First-principles data

compound & symmetry & functional & result \\
\hline
monoclinic PbS$_{4}$Sn$_{2}$Zn & No. 8 & r²SCAN-L & volume of the conventional unit cell (16 atoms) 408.6 Å³ \\
GeSi2 & I41/amd & PET-OMat-S (machine-learned potential) & cell volume (12 atoms) 256.5 Å³ \\
orthorhombic Cu$_{3}$GeS$_{4}$ & No. 31 & r2SCAN & cell volume (Z = 2) 287.4 Å³; volume per atom 17.96 Å³ \\
orthorhombic Co$_{2}$PaU & No. 17 & r2SCAN & volume of the conventional unit cell (Z = 4) 256.2 Å³; volume per atom 16.01 Å³ \\